r²SCAN predicts that TlScBr2F2 (P4/mmm) has a unit cell volume (6 atoms) of 148.6 Å³. r²SCAN gives Fe3Ni2Sb4 (P4_2/m) a unit cell volume of 330.8 Å³ and a number of atoms in the cell of 18. PET-MAD-S 1.6 (machine-learned potential) predicts that TiTaNb2Mo4 (R-3m) has a unit cell volume (hexagonal axes) of 400.5 Å³ and a number of formula units Z of 3. r²SCAN predicts that HoMgGa (P-62m) has a unit cell volume of 198.0 Å³ and a number of formula units Z of 3. GFN1-xTB (tight binding) predicts that Ge7Si (P3m1) has a unit cell volume of 192.2 Å³ and a number of atoms in the cell of 8. r²SCAN predicts that SrLa2S2H4 (I4/mmm) has a unit cell volume (Z = 2) of 317.2 Å³. CHGNet 0.3.0 (machine-learned potential) predicts that TiO2 (titanium(IV) oxide) (P4_2/nmc) has a unit cell volume (Z = 2) of 62.13 Å³. r²SCAN predicts that MoCu2 (I4/mmm) has a unit cell volume of 77.16 Å³ and a number of atoms in the cell of 6. PBE0 predicts that LiBF4 (lithium borofluoride) (I-4) has a unit cell volume of 192.0 Å³, a number of formula units Z of 2 and a volume per atom of 16.00 Å³. rVV10 predicts that Re2S3Te (P3m1) has a unit cell volume of 121.0 Å³ and a number of formula units Z of 1. r²SCAN gives RuNiCu3 (I4mm) a unit cell volume (Z = 2) of 117.7 Å³ and a volume per atom of 11.77 Å³. r²SCAN+rVV10 predicts that CsCuCd3S4 (P3m1) has a unit cell volume (9 atoms) of 222.3 Å³. r²SCAN+rVV10 gives Ba4Cd2Sb3P (Cm) a unit cell volume of 716.0 Å³ and a number of atoms in the cell of 20. PET-OMAD-S (machine-learned potential) gives ZrTeO4F2 (Pmmm) a unit cell volume (Z = 1) of 133.4 Å³. PET-MAD-S 1.6 (machine-learned potential) gives Sn2C3 (R3m) a unit cell volume (hexagonal axes, Z = 6) of 431.1 Å³ and a volume per atom of 14.37 Å³. r²SCAN+D3(BJ)-ATM predicts that Sr5CaZn4 (P4/mmm) has a unit cell volume of 323.4 Å³, a number of formula units Z of 1 and a volume per atom of 32.34 Å³.